Simulation summary

DFT (PBEsol) run on rocksalt boron phosphide finished: unit-cell volume = 79.04 Å³, number of atoms in the cell = 8
r2SCAN meta-GGA run on LaFe3 in R-3m, no. 166 finished: cell volume V (hexagonal axes, 36 atoms) = 607.7 Å³
DFT (PBEsol) run on barium titanate in P2_1/m, no. 11 finished: conventional cell volume (10 atoms) = 174.6 Å³
DFT (PBEsol) run on K3Pb in Pm-3m, no. 221 finished: unit cell volume (4 atoms) = 178.1 Å³
DFT (PBEsol) run on PbFCl-type lanthanum oxyiodide (remark: doubtful: it relaxed to a cell whose proportions differ from the given one's by over 8%) finished: cell volume V (Z = 2) = 158.0 Å³
r2SCAN meta-GGA run on quaternary Heusler MnCoNiSn in F-43m, no. 216 finished: unit cell volume (Z = 4) = 220.3 Å³, volume per atom = 13.77 Å³
r2SCAN meta-GGA run on strontium metaborate in Pbcn, no. 60 finished: conventional cell volume (Z = 4) = 344.1 Å³
r2SCAN meta-GGA run on Co3O2(BO3) in P2/m, no. 10 finished: cell volume = 163.1 Å³, number of atoms in the cell = 18
r2SCAN meta-GGA run on hexagonal nickel(II) telluride finished: cell volume V = 74.28 Å³, number of atoms in the cell = 4
PET-OMat-S (machine-learned potential) run on Na6CTe in P-6m2, no. 187 finished: unit cell volume = 208.0 Å³, number of atoms in the cell = 8
revTPSS run on molybdenum monoarsenide in Cmcm, no. 63 finished: conventional cell volume = 129.8 Å³, number of atoms in the cell = 8
r2SCAN+U run on Ag2NiCl6 in C2/m finished: volume of the unit cell (18 atoms) = 434.5 Å³